DFT results

compound	symmetry	case	theory	result
orthorhombic Mn2SnO4	Imma	-	r2SCAN+U	convex hull distance ΔE_hull 0.0 meV atom⁻¹; crystal density 5.51 g/cm3; formation energy per atom including spin-orbit coupling -1.986 eV atom⁻¹
monoclinic Sn2(PO4)F	P2_1/c	-	r2SCAN+rVV10	crystal density 4.51 g/cm3; formation energy with respect to competing phases 24 meV atom⁻¹; atomisation energy per atom 4.93 eV atom⁻¹
orthorhombic Sr2MgSb2	Cmc2_1	-	TASK	computed energy band gap 1.94 eV
orthorhombic ScHfIn2	Cmmm	-	DFT-r2SCAN	ρ × λ (worst axis) 22.2 ×10⁻¹⁶ Ω m²
skutterudite CeOs4P12	-	at 300 K	DFT-r2SCAN	percentage ratio of third-order to harmonic forces under classical thermal sampling 12; Γ_4ph as a percentage of Γ_total for heat-carrying phonons 3; coherences' conductivity κ_C as a percentage of total lattice thermal conductivity 1
Rb2Cr2O7	C2/c	-	DFT-r2SCAN	stiffness matrix element C46 -2.7 GPa
HfIrSi5	P4/mmm	on the lattice of HfIrGa5	WC	DOS near E_F (about ±0.2 eV) 0.661 states/eV per atom
tetragonal La2NiIr3Sb4	P-4m2	-	DFT-r2SCAN	reflectivity (450 nm) 39 %; reflectivity (550 nm) 40 %; reflectivity (633 nm) 42 %; reflectivity (650 nm) 42 %